Calculated properties

With r²SCAN, we obtain for Sr3MnN3 [Cmcm] a modulus of rigidity of 41.3 GPa, a Young's modulus E of 105 GPa, a Poisson ratio of 0.27, a density of 4.77 g/cm3, a bulk modulus −V(∂P/∂V) of 77.4 GPa and a universal anisotropy of 0.35.
Calculations on NbNi$_2$Ir [P4/mmm] with r²SCAN yield a principal EFG component V$_{zz}$ at the Nb site of 2.70 ×10²¹ V/m², an electric field gradient asymmetry η at the niobium nucleus of 0.00, an absolute value of eQV_zz/h at the niobium nucleus of 20.9 MHz, a max. NQR freq. (Nb) of 3.48 MHz, a principal EFG component V$_{zz}$ at the Ni site of 2.63 ×10²¹ V/m² and an electric field gradient asymmetry η at the nickel nucleus of 0.79.